At the PBEsol+DMFT level, Ti4In3 intermetallic (space group P6/mmm) shows a Sommerfeld parameter γ of 10.717 mJ/(mol K²).

At the PBEsol+DMFT level, the hafnium vanadium antimonide Hf6VSb2 (space group P-62m) (6 GPa) shows a Sommerfeld parameter γ of 16.632 mJ/(mol K²).